Task: estimate the hybrid DFT (HSE06) result for Sm₂As₄O₉ (P1̄) (remark: 4f levels left out).
Answer: calculated band gap 4.5 eV

Task: estimate the hybrid DFT (HSE06) result for the complex formed by an oxygen interstitial and an aluminum-for-lanthanum substitution (Oᵢ–Al_La) in hexagonal La₂O₃ (remark: shallow levels aren't counted).
Answer: lowest stable charge -2 e

Task: estimate the hybrid DFT (HSE06) result for rock-salt LaP (Fm-3m).
Answer: calculated least direct gap 0.53 eV and calculated band gap with spin-orbit coupling 0.10 eV

Task: estimate the DFT (r2SCAN) result for Sr₂PdAu₃Zn₄ (P4̄m2).
Answer: electrons per atom (filled shells, Pd 4d) 9.7, band centre from the Fermi level (filled shells, Pd 4d) -2.80 eV, electrons per atom (filled shells, Au 5d) 9.8, band centre from the Fermi level (filled shells, Au 5d) -4.94 eV, electrons per atom (filled shells, Zn 3d) 10 and band centre from the Fermi level (filled shells, Zn 3d) -7.49 eV